Cr2Ga (space group I4/mmm, no. 139) | r²SCAN | bulk elastic modulus 98 GPa
BeRu3Ti4 (space group Im-3m) | PET-OMAD-S (machine-learned potential) | bulk elastic modulus 182 GPa
Hg3ZnS4 (space group R3m) | Stillinger-Weber (force field) | bulk elastic modulus 79 GPa
Co2MnGa (space group P4/mmm, no. 123) | r²SCAN | bulk elastic modulus 185 GPa
ScPt2In2 (space group Pmmn, no. 59) | r²SCAN | bulk elastic modulus 119 GPa
La2AuGe (space group P4/mmm) | MACE-MPA-0 (machine-learned potential) | bulk elastic modulus 62 GPa
C4H4ILiO5 (space group P21/c, no. 14) | r2SCAN+rVV10 | bulk elastic modulus 18 GPa
BiSb3S6 (space group P21/m) | r2SCAN+rVV10 | bulk elastic modulus 32 GPa
BiScSe3 (space group P21/m, no. 11) | r2SCAN+rVV10 | bulk elastic modulus 38 GPa
Be7SiN6 (space group P42/nnm, no. 134) | r²SCAN | bulk elastic modulus 220 GPa
V2SiC (space group P63/mmc, no. 194) | r²SCAN | bulk elastic modulus 220 GPa
Fe2Co3Pt4 (space group C2/m) | SevenNet-0 (machine-learned potential) | bulk elastic modulus 190 GPa
Cs10Rb2TiPb5Sn3S4 (space group P21/m, no. 11) | r2SCAN+rVV10 | bulk elastic modulus 14 GPa
ScZn12 (space group I4/mmm, no. 139) | r²SCAN | bulk elastic modulus 98 GPa
Zr6NiAl2 (space group P-62m, no. 189) | r²SCAN | bulk elastic modulus 109 GPa
Ti4GeC2As (space group P-6m2, no. 187) | r²SCAN | bulk elastic modulus 172 GPa
orthorhombic ZnAs | r²SCAN | bulk elastic modulus 73 GPa
Mg4Hf2TaV2N9 (space group C2/m, no. 12) | r²SCAN | bulk elastic modulus 209 GPa
ideal β-cristobalite SiO2 | r²SCAN | bulk elastic modulus 157 GPa [expt.: SiO2 (amorphous, fused silica): bulk modulus 36.6 GPa]
CdInSbS (space group R3m, no. 160) | r2SCAN+rVV10 | bulk elastic modulus 50 GPa
La2Mg2Al15 (space group R-3m) | r²SCAN | bulk elastic modulus 76 GPa
Sc2Mg2Co (space group I4/mmm, no. 139) | r²SCAN | bulk elastic modulus 59 GPa
Ho2Al3Si2 (space group C2/m, no. 12) | r²SCAN | bulk elastic modulus 95 GPa
Y2CdS4 thiospinel | r²SCAN | bulk elastic modulus 68 GPa
LaMg3Al8 (space group P3m1, no. 156) | r²SCAN | bulk elastic modulus 68 GPa
ScAuIn (space group F-43m, no. 216) | r²SCAN | bulk elastic modulus 92 GPa
LaAg3In2 (space group Cmmm) | r²SCAN | bulk elastic modulus 77 GPa
FrVOCl4 (space group C2) | r2SCAN+U+rVV10 | bulk elastic modulus 13 GPa
Ca6AgGa2 (space group P42/mnm, no. 136) | r²SCAN | bulk elastic modulus 31 GPa
CaPd(CO3)2 (space group R-3) | r²SCAN | bulk elastic modulus 99 GPa
La4Mg3Ir2 (space group P2/m, no. 10) | r²SCAN | bulk elastic modulus 42 GPa
LuC8 (space group P6/mmm, no. 191) | GGA-PBEsol | bulk elastic modulus 198 GPa